DFT results

band alignment (HSE06, as a correction to r2SCAN) predicts that the (0001) surface of ilmenite-type CaPbO3 (space group R-3) (against: water) has a margin for making hydrogen at pH 7 by HSE06 of 1.64 eV, a margin for making oxygen at pH 7 by HSE06 of 0.07 eV and a limiting margin for splitting neutral water by HSE06 of 0.07 eV.